Computed values

SrFePdP [P4/nmm, no. 129] | DFT-r2SCAN | total spin moment 0.00 μB/formula unit
Li₂CuCdF₆ [C2/c, no. 15] | r²SCAN+U | total spin moment 1.0 μB/formula unit